ThCr2Si2-type Co2Si2Sr | r2SCAN meta-GGA | energy above hull 0.0 meV/atom | cohesive energy 4.57 eV/atom | states at Fermi level 0.32 per eV per atom | unenhanced Sommerfeld coefficient 3.70 mJ/(mol K²) | density 5.26 g/cm³